Computed values

We ran r2SCAN meta-GGA on Y3Au7Al4 [C2/m] and found that its mean atomic volume is 19 A^3/atom.

We ran DFT (PBEsol) on ZrTi2AgN [P4/mmm] (+1% uniaxial strain along [110]) and found that its mean atomic volume is 15 A^3/atom.

When Ga7P3As3Sb [R3m] is calculated with r2SCANh, the mean atomic volume is 22 A^3/atom.

We ran DFT (PBEsol) on La2Lu2Co2Sn5 [Cm] and found that its mean atomic volume is 23 A^3/atom.

We ran DFT (PBEsol) on Mg4IrPdIn2 [P-6m2] and found that its mean atomic volume is 19 A^3/atom.

We ran r2SCAN meta-GGA on Ti4PtLi [P4/mmm] (biaxially strained by -0.8% in the (110) plane) and found that its mean atomic volume is 17 A^3/atom.

We ran HSE06 hybrid DFT on Sr4V4O11 [C2/c] and found that its mean atomic volume is 12 A^3/atom.

When TiNb2Al9 [Fmmm] (under 7.5 GPa pressure) is calculated with optPBE-vdW, the mean atomic volume is 15 A^3/atom.

We ran DFT (PBEsol) on CrCo3 [P63/mmc] and found that its mean atomic volume is 10 A^3/atom.

When Zr6NiSb2 [P-62m] is calculated with r2SCAN meta-GGA, the mean atomic volume is 21 A^3/atom.

When Nd4NI3Cl2 [C2/m] is calculated with r2SCAN+rVV10, the mean atomic volume is 30 A^3/atom.

We ran TM on Ru3Si2B2 [Cmmm] and found that its mean atomic volume is 11 A^3/atom.